DFT results

Cd5STe4 (I-4m2) / DFT (PBEsol) / cell volume (20 atoms): 642.9 Å³
YBiO2I2 (P4mm) / DFT-LDA / cell volume: 136.9 Å³ / number of formula units Z: 1
CsBeCl3 (C2/m) / PET-OMat-S (machine-learned potential) / cell volume (Z = 4): 617.9 Å³
DyGaO3 (R3c) / MACE-MPA-0 (machine-learned potential) / cell volume (hexagonal axes, 30 atoms): 350.7 Å³
Na6OTe2 (P-3m1) / r2SCAN meta-GGA / cell volume: 209.0 Å³ / number of atoms in the cell: 9
Ga2AsN (P-4m2) / PBE+D3(BJ) / cell volume (4 atoms): 67.86 Å³
Rh5Al (P4/mmm) / DFT (PBEsol) / cell volume (6 atoms): 80.62 Å³
K2CdSnBr6 (R3) / DFT (PBEsol) / cell volume (hexagonal axes, 30 atoms): 1006 Å³
Pt5SnSi (P4/mmm) / DFT-LDA / cell volume (Z = 1): 108.7 Å³ / volume per atom: 15.53 Å³
ZrNbC2 (P4/mmm) / r2SCAN meta-GGA / cell volume (4 atoms): 48.36 Å³ / volume per atom: 12.09 Å³
Er3Al5O12 (Ia-3d) / optB86b-vdW / cell volume: 1720 Å³ / number of atoms in the cell: 160
Cu2HgCl3I (P1) / GFN1-xTB (tight binding) / cell volume: 192.1 Å³ / number of formula units Z: 1
Heusler MnCo2Si (Fm-3m) / DFT-LDA / cell volume (Z = 4): 167.0 Å³
AgPb3 (P63/mmc) / EAM (force field) / cell volume: 213.9 Å³ / number of atoms in the cell: 8
Sn2S3Se (Cm) / DFT-LDA / cell volume: 268.4 Å³ / number of formula units Z: 2
SnFeH (Pmma) / r2SCAN meta-GGA (remark: doubtful) / cell volume: 76.98 Å³ / number of atoms in the cell: 6
γ-CuCl / SCAN / cell volume: 152.8 Å³ / number of atoms in the cell: 8 / volume per atom: 19.10 Å³
MoN2 (P63/mmc) / r2SCAN meta-GGA / cell volume: 56.64 Å³ / number of formula units Z: 2
Pd7PbP2 (I4/mmm) / DFT (PBEsol) / cell volume (20 atoms): 310.6 Å³ / volume per atom: 15.53 Å³
CrMnAsF (P21/m) / r2SCAN+rVV10 / cell volume (48 atoms): 673.4 Å³
ZnN (F-43m) / BEEF-vdW / cell volume: 99.01 Å³ / number of atoms in the cell: 8
YTiAu2Ge2 (P3m1) / AM05 (remark: doubtful) / cell volume: 110.1 Å³ / number of atoms in the cell: 6
GdLa2O4Cl (P4/mmm) / SOGGA / cell volume: 142.2 Å³ / number of atoms in the cell: 8
Ca2ZrTiSi2O10 (P-1) / r2SCAN+rVV10 / cell volume (16 atoms): 191.7 Å³ / volume per atom: 11.98 Å³